LuSF (Cmcm) by r2SCAN → unit cell volume (12 atoms) 191.9 Å³
U2W (I4/mmm) by HSE06 → cell volume V (Z = 2) 111.3 Å³
V$_{5}$Ru$_{4}$Ni (P4/mmm) by PET-OMat-S (machine-learned potential) → volume of the unit cell (10 atoms) 132.9 Å³
Yb$_{4}$YO(BO$_{3}$)$_{3}$ (Cm) by r2SCAN → unit cell volume 451.1 Å³, number of formula units Z 2
Sc$_{4}$InAl (Amm2) by PBEsol → unit cell volume 258.1 Å³, number of formula units Z 2, volume per atom 21.51 Å³
MoPd$_{8}$ (I4/mmm) by HSE06 → unit cell volume 266.2 Å³, number of formula units Z 2
InSb$_{3}$STe$_{5}$ (Cm) by r²SCAN+D3(BJ) → unit cell volume (20 atoms) 624.6 Å³
Y$_{5}$CoAg$_{4}$ (P4/mmm) by r2SCAN → volume of the unit cell (10 atoms) 229.9 Å³
HfZrGe$_{2}$O$_{8}$ (I$\bar{4}$m2) by LDA → volume of the unit cell 273.1 Å³, number of atoms in the cell 24
LiBaP (P6$_{3}$/mmc) by TPSS → volume of the conventional unit cell 152.1 Å³, number of atoms in the cell 6
NiHgAsBr (P3m1) by SevenNet-l3i5 (machine-learned potential) (remark: doubtful: it relaxed to a cell whose proportions differ from the given one's by over 8%) → unit-cell volume 93.88 Å³, number of formula units Z 1, volume per atom 23.47 Å³
Ti$_{2}$TaWN$_{2}$ (P4mm) by PBEsol → cell volume 72.20 Å³, number of formula units Z 1
KHgSe (C2/m) by PBEsol → unit cell volume 362.5 Å³, number of formula units Z 4
Cd$_{4}$SnSiO$_{8}$ (P2/m) by SevenNet-0 (machine-learned potential) → volume of the unit cell 172.7 Å³, number of formula units Z 1
Cs$_{5}$Al$_{2}$F$_{11}$ (P4mm) by r2SCAN → unit cell volume 347.2 Å³, number of formula units Z 1, volume per atom 19.29 Å³
Ca$_{2}$PbBiO$_{6}$ (R3) by MACE-MPA-0 (machine-learned potential) → cell volume V (hexagonal axes, 30 atoms) 449.9 Å³, volume per atom 15.00 Å³
ZrBr2 (Pmn21) by r²SCAN+rVV10 → unit cell volume (Z = 4) 310.9 Å³, volume per atom 25.91 Å³
monoclinic gallium(III) sulfide (Cc) by PBEsol → unit cell volume (Z = 4) 424.6 Å³
CsCl-type NbRu by PBEsol → volume of the conventional unit cell (2 atoms) 30.86 Å³
Cu$_{3}$TaTeSe$_{3}$ (R3m) by r2SCAN → cell volume (hexagonal axes) 568.3 Å³, number of formula units Z 3
BaSrSi (Pnma) by r2SCAN → volume of the conventional unit cell 434.0 Å³, number of formula units Z 4
Hf$_{4}$CN (I$\bar{4}$m2) by r2SCAN → conventional cell volume 191.2 Å³, number of formula units Z 2
Ca$_{2}$Rh$_{4}$SnGe$_{3}$ (P$\bar{4}$m2) by r2SCAN → volume of the unit cell 185.8 Å³, number of atoms in the cell 10, volume per atom 18.58 Å³
Ho$_{5}$Sb$_{3}$ (P6$_{3}$/mcm) by r2SCAN → conventional cell volume 428.6 Å³, number of formula units Z 2